DFT results

Task: estimate the r2SCAN+rVV10 result for CsLiZn2Br6 (C2/c).
Answer: conventional cell volume (40 atoms) 1387 Å³

Q: What does r2SCAN+rVV10 give for cubic Laves phase LaIr2?
A: The conventional cell volume (Z = 8) is 451.7 Å³.

Q: What does GGA-PBEsol give for VPd5 (Cmmm, orthorhombic)?
A: The conventional cell volume is 170.4 Å³ and the number of formula units Z is 2.

Task: estimate the r²SCAN result for pyrophanite (MnTiO3) (R-3, rhombohedral).
Answer: conventional cell volume (hexagonal axes) 322.2 Å³, number of atoms in the cell 30 and volume per atom 10.74 Å³

Q: What does r²SCAN give for Ca4GeAs (P4/mmm, tetragonal)?
A: The conventional cell volume is 176.5 Å³ and the number of atoms in the cell is 6.

Task: estimate the PBE+U result for W2Fe4O9 (P-3c1, trigonal).
Answer: conventional cell volume (30 atoms) 337.8 Å³

Task: estimate the r²SCAN result for KLaZr2S6 (C2/m, monoclinic).
Answer: conventional cell volume 608.4 Å³, number of atoms in the cell 20 and volume per atom 30.42 Å³

Q: What does r2SCAN0 give for Lu8Y7ScO24 (P-3m1)?
A: The conventional cell volume is 574.0 Å³ and the number of formula units Z is 1.